Simulation summary

Q: What does PET-OMat-S (machine-learned potential) give for Ga4NPAs2 (P-42m)?
A: The unit-cell volume (8 atoms) is 156.5 Å³.

Q: What does r²SCAN+rVV10 give for Hf2ZrTi3Nb3Pd3 (Cmm2, orthorhombic)?
A: The cell volume V is 421.0 Å³, the number of atoms in the cell is 24 and the volume per atom is 17.54 Å³.

Q: What does r2SCAN give for the calcium nickel oxide Ca4NiO5 (R-3m, rhombohedral)?
A: The cell volume V (hexagonal axes, 30 atoms) is 378.6 Å³.

Task: estimate the r²SCAN+rVV10 result for silver(I) hexafluorophosphate (AgPF6) (Fm-3m, cubic).
Answer: unit cell volume 528.6 Å³ and number of atoms in the cell 32

Task: estimate the HSE06 result for Hg3SnPb2As3Sb3 (Cm).
Answer: unit cell volume 782.4 Å³, number of atoms in the cell 24 and volume per atom 32.60 Å³

Task: estimate the PBE result for sc arsenic.
Answer: volume of the conventional unit cell (1 atom) 20.33 Å³

Q: What does MACE-MPA-0 (machine-learned potential) give for GeSc2Te4 (I-4m2, tetragonal)?
A: The unit cell volume is 414.7 Å³ and the number of atoms in the cell is 14.

Task: estimate the optB88-vdW result for the Ti-Ir-Cu-In compound TiIrCuIn (F-43m, cubic).
Answer: unit cell volume 255.4 Å³ and number of atoms in the cell 16

Task: estimate the r2SCAN result for the samarium rhodium boride SmRh4B4 (P42/nmc, tetragonal).
Answer: unit cell volume 211.9 Å³ and number of atoms in the cell 18

Task: estimate the PBEsol result for IrBO3 (R-3c, rhombohedral).
Answer: volume of the unit cell (hexagonal axes) 273.8 Å³ and number of atoms in the cell 30

Task: estimate the r2SCAN result for the Ag-Ga-Al compound Ag2GaAl2 (P-3m1, trigonal).
Answer: cell volume (5 atoms) 89.92 Å³

Q: What does PBEsol give for the Lu-Co-Tl compound LuCo2Tl (Pmma, orthorhombic)?
A: The volume of the conventional unit cell is 136.1 Å³ and the number of formula units Z is 2.

Q: What does r2SCAN give for Li5Rh3O8 (P-1)?
A: The conventional cell volume is 145.0 Å³ and the number of formula units Z is 1.

Task: estimate the PBEsol result for TaNbAsBi (Cm, monoclinic).
Answer: unit-cell volume (Z = 4) 314.5 Å³ and volume per atom 19.66 Å³

Task: estimate the HSE06 result for the nickel iron gallium nitride Ni2FeGaN (P4/mmm, tetragonal).
Answer: unit cell volume (Z = 1) 54.38 Å³

Q: What does LDA give for gold (Au)?
A: The cell volume V is 67.48 Å³ and the number of atoms in the cell is 4.

Q: What does r2SCAN give for the calcium magnesium titanium oxide CaMgTi4O10 (Amm2, orthorhombic)?
A: The cell volume V is 444.6 Å³ and the number of formula units Z is 2.

Task: estimate the r²SCAN+rVV10 result for Ge2TeSe (R3m).
Answer: unit cell volume (hexagonal axes) 312.5 Å³, number of formula units Z 3 and volume per atom 26.04 Å³

Task: estimate the SCAN result for the lutetium iridium boride LuIr3B2 (P6/mmm, hexagonal).
Answer: unit-cell volume (6 atoms) 76.35 Å³ and volume per atom 12.72 Å³

Task: estimate the PBEsol result for PbSi2CGe2 (P3m1).
Answer: conventional cell volume 121.4 Å³, number of formula units Z 1 and volume per atom 20.24 Å³

Q: What does r2SCAN give for NiIr2Zn (P4/mmm)?
A: The cell volume (Z = 1) is 51.56 Å³.

Task: estimate the r2SCAN result for La5B4N9 (Pbcm).
Answer: volume of the conventional unit cell 954.0 Å³, number of atoms in the cell 72 and volume per atom 13.25 Å³

Task: estimate the r²SCAN+rVV10 result for NaSr5Ca2MnMo7O32 (P-4, tetragonal).
Answer: cell volume 662.4 Å³ and number of formula units Z 1

Q: What does PBEsol give for the lead cadmium tin selenide Pb2Cd2SnSe5 (P-1, triclinic)?
A: The volume of the unit cell (20 atoms) is 507.9 Å³ and the volume per atom is 25.40 Å³.